First-principles data

We ran PET-OMat-S (machine-learned potential) on cerium manganese iron silicide (Ce$_{4}$MnFe$_{3}$Si$_{4}$) (P-4m2) and found that its volume of the unit cell (Z = 1) is 218.6 Å³.

We ran DFT (r2SCAN) on platinum aluminum germanide (Pt$_{14}$AlGe) (P4/mmm) and found that its volume of the unit cell is 242.6 Å³ and its number of formula units Z is 1.

When Ti$_{4}$CoAl$_{3}$ intermetallic (Cm) is calculated with hybrid DFT (HSE06), the volume of the unit cell (16 atoms) is 244.8 Å³.

When SrSiO3 (Pm-3m) is calculated with DFT (r2SCAN), the volume of the unit cell (5 atoms) is 48.95 Å³.